Ti3BiTe (space group P4/nmm) by r2SCAN => magnetic moment 0.00 μB/formula unit
Ca1 Ga4 O7 (space group P2_1/m, No. 11) by r2SCAN => magnetic moment 0.00 μB/formula unit
Be3Bi2P4 (space group Pna21) by r2SCAN+rVV10 => total magnetic moment 0.00 μB per formula unit
Hg3 K1 Na2 Sb3 (space group P-62m, No. 189) by HSEsol => net moment 0.00 μB per formula unit
Tl2Be5S6 (space group P-4m2) by r2SCAN => magnetic moment 0.00 μB/formula unit
ZnMn3O6 (space group P21/c) by r2SCAN+U => net moment 0.00 μB per formula unit
karelianite (vanadium(III) oxide) by HSE06 (remark: the magnetic order is undecided) => net magnetic moment per formula unit 0.00 μB
B2 Be19 C9 (space group R3m, No. 160) by r2SCANh => total spin moment 0.00 μB/formula unit
As1 C1 Th2 (space group R-3m, No. 166) by r2SCAN+rVV10 => total magnetic moment 0.00 μB per formula unit
Al6 O12 Te1 (space group P-31c, No. 163) by HSE06 => net moment 0.00 μB per formula unit
Al1 Mg1 Ru1 (space group Pmmm, No. 47) by optB86b-vdW => total magnetic moment 0.21 μB per formula unit
Ba1 F4 O1 Ti1 (space group Pc, No. 7) by r2SCANh => net moment per formula unit 0.00 μB
MgMnCl4 (space group P2/m) by r2SCAN+U => total magnetic moment 0.00 μB/formula unit
As1 Na1 Pd1 (space group Cmcm, No. 63) by r2SCAN => net moment 0.00 μB/formula unit
Cu2CoCrO4 (space group C2/m) by HSE06 => magnetic moment 0.00 μB per formula unit
Mo1 Os5 Si4 (space group P4mm, No. 99) by r2SCAN => total magnetic moment per formula unit 0.00 μB
cupric oxide (space group P4_2/mmc, No. 131) by r2SCAN+U => net magnetic moment 0.00 μB/formula unit
thorium nitride bromide (space group P4/nmm, No. 129) by r2SCAN+rVV10 => magnetic moment 0.00 μB per formula unit
Ga3 Ge1 Se3 (space group R3m, No. 160) by r2SCAN+rVV10 => net moment 0.00 μB/formula unit
Co1 F7 In1 (space group P2_1, No. 4) by r2SCAN+U+rVV10 => magnetic moment 0.00 μB/formula unit
Ca1 Ga1 N3 Si1 (space group Cc, No. 9) by r2SCAN => net magnetic moment 0.00 μB/formula unit
Rh6 Ru1 Ti1 (space group P4/mmm, No. 123) by r2SCAN => magnetic moment 1.62 μB per formula unit
In20 La12 O47 Te1 (space group P1, No. 1) by HSE06 => magnetic moment per formula unit 0.00 μB
B2 F4 H4 Na2 (space group P3m1, No. 156) by r2SCAN => total magnetic moment per formula unit 0.00 μB